Computed values

Formula	Symmetry	Theory	Result
Ca2Ni2In	Cmmm	r2SCAN	Ca-site V$_{zz}$ -1.97 ×10²¹ V/m²; (V$_{xx}$ − V$_{yy}$)/V$_{zz}$ at the Ca site 0.77; magnitude of C$_{Q}$(Ca) 1.95 MHz; maximum calcium nuclear quadrupole resonance (NQR) frequency 0.391 MHz; Ni-site V$_{zz}$ 0.96 ×10²¹ V/m²; (V$_{xx}$ − V$_{yy}$)/V$_{zz}$ at the Ni site 0.32
gadolinium copper germanide GdCu$_{2}$Ge$_{2}$	I4/mmm, #139	r2SCAN	Gd-site V$_{zz}$ 2.80 ×10²¹ V/m²; (V$_{xx}$ − V$_{yy}$)/V$_{zz}$ at the Gd site 0.00; magnitude of C$_{Q}$(Gd) 86.1 MHz; maximum gadolinium nuclear quadrupole resonance (NQR) frequency 43.0 MHz; Cu-site V$_{zz}$ -1.02 ×10²¹ V/m²; (V$_{xx}$ − V$_{yy}$)/V$_{zz}$ at the Cu site 0.02